Calculated properties

r²SCAN with HSE06 band edges gives Ce substituting for Bi in tetragonal scheelite BiVO4 a free-to-bound emission linewidth at room temperature (hole capture in charge state 0) of 0.52 eV.
HSE predicts that Lu2AlSn3O6 (C2/m) has a computed E_gap of 0.00 eV.
r²SCAN+rVV10 predicts that Ba2Sc2Bi2P (I4/mmm, tetragonal) has a Fermi-level DOS projected onto Ba 5d orbitals (per eV per Ba atom) of 1.11, a Fermi-level DOS projected onto Sc 3d orbitals (per eV per Sc atom) of 1.47, a Fermi-level DOS projected onto Bi 6s orbitals (per eV per Bi atom) of 0.010, a Fermi-level DOS projected onto Bi 6p orbitals (per eV per Bi atom) of 0.085 and a Fermi-level DOS projected onto P 3p orbitals (per eV per P atom) of 0.092.
r²SCAN gives RbPtWO6 (Imma, orthorhombic) a main component V_zz of the EFG tensor at Rb of -0.54 ×10²¹ V/m², a Rb-site field-gradient asymmetry parameter of 0.41, an absolute value of the nuclear quadrupole coupling constant of rubidium of 1.74 MHz, a highest Rb NQR frequency of 0.893 MHz, a main component V_zz of the EFG tensor at W of 16.4 ×10²¹ V/m² and a W-site field-gradient asymmetry parameter of 0.65.
rVV10 gives SrK2O2 (C2/m, monoclinic) a density of 2.867 g/cm^3, an average distance from each atom to its closest neighbor of 2.586 Å and an average bond length from K to its 3 closest atoms of 2.574 Å.
HSE gives Cu2SiTe3 (Cc) a heat of formation of -0.20 eV/atom.
r²SCAN gives YScHf2As4 (P2/m, monoclinic) a plasma frequency of 4.83 eV, a root mean square (RMS) electron velocity on the Fermi surface of 6.89 ×10⁵ m/s, a product of resistivity and mean free path of 15.4 ×10⁻¹⁶ Ω m², a minimum plasma frequency of 4.57 eV, a largest principal value of ω_p of 5.03 eV and a ρλ along the most favorable axis of 14.3 ×10⁻¹⁶ Ω m².
r²SCAN gives YbBi2O4Cl (P4/mmm, tetragonal) a second-order elastic constant C11 of 182 GPa, a second-order elastic constant C12 of 99.1 GPa, a second-order elastic constant C13 of 32.3 GPa, a second-order elastic constant C33 of 91.9 GPa, a second-order elastic constant C44 of 25.3 GPa and a second-order elastic constant C66 of 94.0 GPa.
HSE gives O-vacancy-assisted migration of O-site C in θ-Al2O3 (2- charge state) (remark: At the highest saddle the closed shell isn't the lowest electronic state) an E_m along [0 1 0] of 4.11 eV and a highest transition state energy for dopant hopping of 3.08 eV.
r²SCAN + SOC gives hole carriers in ZnScRhO4 (Imma, orthorhombic) (remark: The undoped crystal's own electrons and holes change the coefficient by 10 μV/K or more up to 10¹⁸ per cm³ at 900 K, and the second set's often at heavier doping and lower temperature too. Those values hang on the gap, and on giving electrons and holes the same relaxation time. r2SCAN usually makes a gap too narrow. HSE06 gives these bands a gap of 2.66 eV) a peak relaxation-time-normalized power factor at room temperature of 8.8 ×10¹⁰ W/(m K² s), a peak relaxation-time-normalized power factor at 600 K of 24 ×10¹⁰ W/(m K² s) and a peak relaxation-time-normalized power factor at 900 K of 34 ×10¹⁰ W/(m K² s).
r²SCAN gives SrCaCu (C2/m) a CIELAB lightness L* of 85, an a* coordinate in CIELAB color space of -1, a CIELAB b* of 12 and a C* of 12.
r²SCAN+D3(BJ) gives BrCl (Cmcm, orthorhombic) (remark: doubtful: it relaxed to a cell whose proportions differ from the given one's by over 8%) a lowest Γ-point phonon frequency excluding acoustic modes (imaginary reported as negative) of 26.54 cm⁻¹.
r²SCAN gives SrLaCoO4 (I4mm) (remark: signs depend on the cell's orientation) a frequency-doubling coefficient d33 of -26.2 pm/V and a frequency-doubling coefficient d31 of -16.4 pm/V.
SOGGA11-X gives N3Br (Cmc21, orthorhombic) (at 4 GPa) a computed E_gap of 4.94 eV.
r²SCAN predicts that CrPd3Pt4 (I4/mmm, tetragonal) has an imaginary part of the dielectric constant due to interband transitions at 0.5 eV of 156, an imaginary part of the dielectric constant due to interband transitions at 0.75 eV of 84, an imaginary part of the dielectric constant due to interband transitions at 1 eV of 55, an imaginary part of the dielectric constant due to interband transitions at 1.25 eV of 45, an imaginary part of the dielectric constant due to interband transitions at 1.5 eV of 35 and an imaginary part of the dielectric constant due to interband transitions at 2 eV of 25.
SevenNet-l3i5+D3(BJ) (machine-learned potential) gives HfZr2SiC4 (P3m1) (-0.75% biaxial strain in the (11-20) plane) an E(ε) − E(0) of 1.042 meV/atom and a half-trace of the in-plane stress tensor (compression negative) of -1.469 GPa.
r²SCAN gives Y5Si4 (Pnma, orthorhombic) an average formation energy E_f for a vacancy set of 1.21 eV.
LAK gives V3Nb3Pt2 (R32, rhombohedral) (on the lattice of Ta3Nb3Pt2) a computed E_gap of 0.00 eV.
DFT-LDA gives CoGa2Se4 (I-42m, tetragonal) (-0.75% biaxial strain in the (001) plane) a total magnetic moment per atom of 0.00 μB/atom.
r²SCAN+U + SOC predicts that InTiF5 (Immm, orthorhombic) has a thermoelectric power of the undoped crystal at 900 K of 607 μV K⁻¹.
r²SCAN predicts that Sr3PrRhO6 (R-3c, rhombohedral) has a heat of formation of -2.71 eV/atom.
r²SCAN predicts that SbAl3As4 (P3m1, trigonal) has a density of 4.100 g/cm^3, an average distance from each atom to its closest neighbor of 2.492 Å, a unit cell dimension a of 4.031 Å, a lattice parameter c of 14.46 Å and a mean Sb-site bond distance (CN = 4) of 2.840 Å.
r²SCAN gives SrPt3O6 (Cmmm, orthorhombic) a ∂E_g/∂p of 13.8 meV/GPa, a computed volume deformation potential of the band gap a_V of -2.74 eV, a computed rate of change of the minimum vertical gap with the natural logarithm of volume of -2.74 eV and a hydrostatic bulk modulus of 198 GPa.
r²SCAN+rVV10 gives C12H12NaO12Yb (C2221, orthorhombic) a DOS effective mass m_d* of the conduction band of 20 mₑ, a N_C (300 K) of 2.2e+21 cm^-3, a separation between the lowest conduction band and the next one of the same spin of 0.00 eV, an exchange splitting between the conduction band minima of the two spin channels of 2.43 eV, an effective mass (holes) of 3.0 mₑ and an in-plane hole mass of 2.0 mₑ.